Simulation summary

## PbHg$_{2}$ZnTe$_{4}$ in P-4m2, tetragonal
MGGAC results
remark: doubtful
orientationally averaged effective hole mass (harmonic average): 0.728 m0

## InGa$_{2}$BP$_{3}$Sb in Amm2, orthorhombic
DFT (PBEsol) results
orientationally averaged effective hole mass (harmonic average): 0.174 m0
G$_{Hill}$: 48.27 GPa
Young's modulus (Voigt–Reuss–Hill average): 120.5 GPa
highest zone-center phonon frequency of the computed cell: 611.9 cm⁻¹
energy relative to the composition-weighted average of In$_{3}$BP$_{3}$Sb and Ga$_{3}$BP$_{3}$Sb in their Amm2 forms: 0.953 meV per atom
VRH Poisson's ratio: 0.248

## Ge$_{2}$TiSiO$_{8}$ in Pmmm, orthorhombic
DFT (PBEsol) results
orientationally averaged effective hole mass (harmonic average): 1.521 m0
energy relative to the composition-weighted average of GeSiO$_{4}$ and GeTiO$_{4}$ in their Pmmm forms: 10.64 meV per atom

## Zn$_{2}$SeS in P-4m2, tetragonal, 3/3 superlattice
r2SCAN meta-GGA results
orientationally averaged effective hole mass (harmonic average): 0.388 m0

## CaPdO$_{3}$ in P6$_{3}$mc, hexagonal
DFT (PBEsol) results
orientationally averaged effective hole mass (harmonic average): 2.008 m0

## Cs$_{3}$Nb$_{2}$BiO$_{9}$ in P-3m1, trigonal
r2SCAN meta-GGA results
remark: doubtful
orientationally averaged effective hole mass (harmonic average): 1.445 m0

## Ga2SiGeO6 in P31m
TPSS results
orientationally averaged effective hole mass (harmonic average): 1.001 m0

## YAgOSe in P4/nmm
r2SCAN meta-GGA results
remark: doubtful
orientationally averaged effective hole mass (harmonic average): 0.509 m0

## Cu$_{2}$InAlS$_{3}$Se in P1, triclinic
DFT (PBEsol) results
orientationally averaged effective hole mass (harmonic average): 0.389 m0
G$_{Hill}$: 29.24 GPa
Young's modulus (Voigt–Reuss–Hill average): 78.07 GPa
VRH Poisson's ratio: 0.335
longitudinal sound velocity v$_{l}$ (polycrystalline): 5.072 km/s

## C$_{3}$HClTe$_{3}$ in P2$_{1}$/c, monoclinic, at 6 GPa
rVV10 results
orientationally averaged effective hole mass (harmonic average): 0.906 m0

## Ra$_{2}$MgCaSe$_{4}$ in P2/m, monoclinic
mTASK results
orientationally averaged effective hole mass (harmonic average): 0.530 m0

## Ba$_{2}$LaSbO$_{6}$ in Fm-3m, cubic
HSE06 hybrid DFT results
remark: doubtful
orientationally averaged effective hole mass (harmonic average): 1.661 m0

## Sc2In3AlN6 in P3m1
AK13 results
orientationally averaged effective hole mass (harmonic average): 0.637 m0

## PbCdSSe in P3m1, trigonal
optB86b-vdW results
orientationally averaged effective hole mass (harmonic average): 0.711 m0

## MgCdHgSe$_{3}$ in Imm2, orthorhombic
rMGGAC results
orientationally averaged effective hole mass (harmonic average): 0.401 m0

## RbCuMnTe$_{2}$ in I-4m2, tetragonal
r2SCAN meta-GGA results
remark: doubtful
orientationally averaged effective hole mass (harmonic average): 0.454 m0

## Mg4ZnS5 in I-4m2
DFT (PBEsol) results
orientationally averaged effective hole mass (harmonic average): 0.731 m0
G$_{Hill}$: 20.41 GPa
Young's modulus (Voigt–Reuss–Hill average): 55.17 GPa
C11: 97.46 GPa
C12: 33.34 GPa

## Cs2MgGeTe4 in I-42m
r2SCAN meta-GGA results
orientationally averaged effective hole mass (harmonic average): 0.586 m0

## Li$_{3}$TaS$_{4}$ in P-43m, cubic
PBEsol+SOC results
orientationally averaged effective hole mass (harmonic average): 2.055 m0

## PdGeS4 in C2/m
r2SCAN+rVV10 results
orientationally averaged effective hole mass (harmonic average): 0.831 m0

## FrAgCu$_{2}$TeSe in Cm, monoclinic, 1/1 superlattice
TASK results
orientationally averaged effective hole mass (harmonic average): 0.661 m0

## AsSCl in P6$_{3}$mc, hexagonal
GAM results
orientationally averaged effective hole mass (harmonic average): 1.137 m0

## Cs$_{2}$KI$_{3}$ in P-3m1, trigonal
MS0 results
orientationally averaged effective hole mass (harmonic average): 1.601 m0

## Pb$_{3}$Sn$_{2}$S$_{2}$Te$_{3}$ in Cm, monoclinic
r2SCAN meta-GGA results
remark: doubtful: the gap is so narrow that the bands may be inverted
orientationally averaged effective hole mass (harmonic average): 0.079 m0